DFT results

Compound; Space group; Theory; Result
AgGa5Te8; C2; r²SCAN+rVV10; "bulk over shear modulus 1.80; longitudinal sound speed 3.29 km/s; transverse sound speed 1.86 km/s; mean sound speed 2.07 km/s; Debye temperature 197 K; minimum lattice thermal conductivity 0.40 W/(m K)"
PbZnCl4; I4_1/amd; r²SCAN+rVV10; "nearest neighbours (Zn–Cl) 2.25 Å; nearest neighbours (Pb–Cl) 2.93 Å"